First-principles data

1. Ca2La4Sb3N2 in I4/mmm: r2SCAN+rVV10 ε″ (interband, 3 eV) 12, ε″ (interband, 5 eV) 8.0
2. NaAlP2Se6 in C2, 2D sheet, layer count 2: r2SCAN+D3(BJ) cleavage energy 0.28 J m⁻²
3. Ag4Al in P2_13: DFT (r2SCAN) plasma energy ħω_p 3.55 eV, rms electron group velocity at EF 5.41 ×10⁵ m/s, ρλ 23.8 ×10⁻¹⁶ Ω m²
4. TaVGaC in P-3m1: DFT (r2SCAN) compression modulus 195 GPa
5. Y2NiPt4Ge3 in P-4m2: DFT (r2SCAN) (remark: elastically unstable) density ρ 11.5 g/cm^3
6. YScW2C3 in Cm: DFT (r2SCAN) electronic DOS at the Fermi energy 0.24 per eV per atom
7. In–Si–Te glass (11 at.% In, 21 at.% Si and 68 at.% Te): r2SCAN+rVV10 (remark: a learned potential made the glass; this method failed its lab check; its conductivities tend to be low) Allen-Feldman thermal conductivity at 600 K 0.113 W m⁻¹ K⁻¹
8. Na3Ba2EuBiSb2 in Amm2: r2SCAN+rVV10 saturation magnetization 0.27 T
9. Sb(0001) contact to single-layer arsenene: r2SCAN+rVV10 ideal work of separation (unrelaxed) 0.248 J m⁻², interface distance d 3.341 Å, contact work function 4.178 eV, change in vacuum level upon adsorption of the 2D material -0.029 eV
10. Pt3TiTeSe7 in Cm: HSE06+D3(BJ) (remark: doubtful: it includes the strain energy of another functional's geometry) ΔHf -0.58 eV per atom
11. monoclinic Ba2BiTaO6, ε_biax = +3% in the (010) plane: DFT (PBEsol) (remark: doubtful: two programs disagree under PBEsol) elastic strain energy 18.77 meV per atom
12. TiW7 in Im-3m: DFT (r2SCAN) ΔHf -0.06 eV per atom
13. baddeleyite (ZrO2), nearest-neighbor C_O–La_Zr pair: PBE0 (remark: the host may rearrange around C_O(+4)) pairing energy (> 0 is attractive) for (C_O-La_Zr)^{•••} from C_O^{••••} + La_Zr′ 1.38 eV
14. Y2BiNpO8 in Cmmm: DFT (r2SCAN) ΔHf -2.88 eV per atom
15. tetragonal zirconia-type HfO2(101)–Ir(111) interface: r2SCAN+rVV10 interface spacing 2.06 Å
16. Au2Zn3 in P-3m1: DFT (r2SCAN) C_abs/V of a small sphere in water (400–700 nm) 18 μm²/μm³, C_abs/V of a small sphere in water (700–1350 nm) 4.3 μm²/μm³
17. monoclinic Lu4Al2O9: DFT (r2SCAN) second-order elastic constant C46 4.0 GPa
18. CaFe3ZnAl in P2/m: PET-OMat-S (machine-learned potential) softest optical mode frequency at q = 0 (negative if unstable) 125.4 1/cm
19. ZrF4 in P21/c, (001) surface, 3.8 Å film: sX-LDA calculated minimum direct band gap 7.136 eV
20. Yb3Fe5O12 in Ia-3d: r2SCAN+U opposite-spin valence band edge below the VBM 0.25 eV, onset of opposite-spin states above the bottom of the conduction band 1.63 eV
21. Li3VOF5 in P1: DFT (PBEsol) highest spin moment of any atom 0.758 Bohr magnetons
22. ZrAu2Zn in Fm-3m: DFT (r2SCAN) second-order elastic constant C11 156 GPa, second-order elastic constant C12 140 GPa, second-order elastic constant C44 40.1 GPa
23. (010) C8H8Br2CoN2S2 surface in C2/c, outermost layer 2 Br, subsurface 4 H: r2SCAN+rVV10 occupied surface-state level above the bulk VBM 0.34 eV, direction-averaged surface stress (tensile positive) 0.2 N/m
24. Ba2AmB6O12 in R-3: DFT (r2SCAN) DOS effective mass md* of the conduction band 0.34 m₀, NC (300 K) 5e+18 per cm³, ΔE to next CB (same spin) 1.51 eV, exchange splitting between the conduction band minima of the two spin channels 0.18 eV, hole mass 44 m₀, hole density-of-states effective mass 20 m₀
25. ordered InSb0.5As0.5 in P-4m2, neutral point defect V_As, in the arsenic-rich limit: r2SCAN+rVV10 unrelaxed formation energy E_f 3.25 eV
26. NbNi8 in I4/mmm: DFT (PBEsol) unit-cell parameter a 7.487 Å, lattice constant c 3.541 Å, density ρ 9.410 g/cm^3, average nearest-neighbor distance 2.456 Å, shortest interatomic distance d_min 2.446 Å
27. indium magnesium tin tungsten oxide glass (Mg/(In+Mg+Sn+W) = 0.27, Sn/(In+Mg+Sn+W) = 0.19, W/(In+Mg+Sn+W) = 0.17): r2SCAN+rVV10 (remark: a learned potential made the glass; this method failed its lab check; its conductivities tend to be low) Allen-Feldman thermal conductivity at 100 K 0.387 W m⁻¹ K⁻¹, Allen-Feldman thermal conductivity at 150 K 0.523 W m⁻¹ K⁻¹, Allen-Feldman thermal conductivity at 200 K 0.618 W m⁻¹ K⁻¹, Allen-Feldman thermal conductivity at 250 K 0.684 W m⁻¹ K⁻¹, Allen-Feldman thermal conductivity at 400 K 0.788 W m⁻¹ K⁻¹, Allen-Feldman thermal conductivity at 500 K 0.819 W m⁻¹ K⁻¹
28. Y4BTe3 in Cmmm: r2SCAN+rVV10 ε″ (interband, 3 eV) 6.8, ε″ (interband, 5 eV) 9.1
29. monoclinic HfO2 in P2_1/c, nearest-neighbor Mg_Hf–V_O pair: PBE0 (remark: the host may rearrange around Mg_Hf–v_O(+2)) pairing energy (> 0 is attractive) for (Mg_Hf-V_O)^{••} from Mg_Hf^{×} + V_O^{••} 1.08 eV
30. Ga7BN8 in Cm, N on B's site: r2SCAN with HSE06 band edges ZPL energy for hole capture by the -1 charge state 2.09 eV, dFC (hole capture, initial charge state -1) 0.90 eV, average phonon energy for hole capture in charge state -1 56 meV, classical energy barrier for hole capture by multiphonon emission at charge -1 0.39 eV, peak photon energy emitted if hole capture by the -1 charge state is radiative 1.18 eV, full width at half maximum of the emission band at room temperature for hole capture at charge -1 0.59 eV
31. Ag10Si3S11 in P-1, point defect F_S, 2i Wyckoff site with reduced coordinates (0.28, 0.16, 0.61): r2SCAN with HSE06 band edges (+/−) defect level above the top of the valence band 1.57 eV, (+/−) defect level below the bottom of the conduction band 0.44 eV
32. CuAuGe in Pmm2: DFT (r2SCAN) density ρ 10.61 g/cm^3, energy relative to competing phases 103 meV per atom, cohesive energy (E_coh) 3.67 eV per atom, electronic DOS g(EF) 0.21 per eV per atom